{"compound": "ordered Mg0.5Zn0.5Ag(110)", "space_group": "Fm-3m", "method": "r2SCAN meta-GGA", "adsorption energy of whole H2O in r2SCAN [eV]": -0.72}
{"compound": "W2Re(001)", "space_group": "C2/m", "method": "r2SCAN meta-GGA", "adsorption energy of whole H2O in r2SCAN [eV]": -0.59}
{"compound": "Ru2ZnSn(110)", "space_group": "P4/mmm", "method": "r2SCAN meta-GGA", "adsorption energy of whole H2O in r2SCAN [eV]": -0.36}
{"compound": "ZrTa2AlC2", "space_group": "P63/mmc", "system": "(10-10) surface", "method": "r2SCAN meta-GGA", "adsorption energy of whole H2O in r2SCAN [eV]": -0.78}